Calculated properties

PET-MAD-S 1.6 (machine-learned potential) run on wurtzite aluminum nitride finished: unit cell volume = 41.62 Å³, number of formula units Z = 2